Compound & Symmetry & Case & Functional & Remark & Result \\
\hline
CsI$_3$Br$_3$ & P1, no. 1 & - & at 0 K, r2SCAN+rVV10 & - & largest clamped electro-optic coefficient 15.04 pm/V; clamped n³r along the optimal direction 141.4 pm/V; max. n³r^S/ε (ε parallel to the field) 12.39 pm/V \\
KBa$_2$NPo & Pmc2$_1$, no. 26 & - & r2SCAN+rVV10 & - & theoretical band-gap energy 0.42 eV \\
ReSTe & P6$_3$mc, no. 186 & 2D slab, 1 monolayer & PBE+rVV10L & - & cleaving energy 0.40 J m-2 \\
Sr$_2$NiPoO$_6$ & P2$_1$/c, no. 14 & transition: Néel & r2SCAN+U fit to orders & - & Weiss temperature θ from a fit to spin-configuration energies -198 K; magnon bandwidth from energy mapping 44 meV; spin-wave velocity (total-energy mapping) 26.9 km/s \\
magnesium molybdate & P6$_4$22, no. 181 & - & GGA-PBE & - & ρ 2.35 g/cm^3; energy above the convex hull of competing phases 9 meV/atom; cohesive energy per atom 5.70 eV/atom \\
Al$_2$NP & P3m1, no. 156 & - & PET-OMAD-S (machine-learned potential) & - & heat of formation -0.70 eV/atom \\
ordered BaIn$_{1.5}$Ga$_{2.5}$ & P-4m2, no. 115 & - & r²SCAN & - & ρ 6.41 g/cm^3; energy above the convex hull of competing phases 10 meV/atom; cohesive energy per atom 3.05 eV/atom; Fermi-level density of states 0.22 per eV per atom \\
ordered Ga$_{0.5}$Sc$_{0.5}$N & R3m, no. 160 & - & GGA-PBE & - & electron effective mass m* 0.21 m₀ \\
C$_3$H$_2$N$_2$S & P1, no. 1 & - & r2SCAN+D4 & - & heat of formation 0.24 eV/atom \\
magnesium-doped AlN with a dopant concentration of 10^19 cm⁻³, grown at 700 °C with anion share 1 and a hydrogen partial pressure of 10^0 bar & - & - & VASP (PBEsol) & hydrogen from H2 or its compound with the anion, whichever gives it the lower chemical potential & acceptor ionisation energy 0.253 eV \\
Ca$_2$Ni$_2$H$_3$ & R-3m, no. 166 & - & r²SCAN & - & theoretical band-gap energy 0.00 eV \\
HfZrSi2O8 & I-4m2 & neutral Si vacancy (site 1 of 2), 36-atom cell & GGA-PBEsol & - & average nearest-neighbor outward relaxation at the defect site 0.048 angstrom; maximum host-atom displacement Δr$_{max}$ 0.082 angstrom \\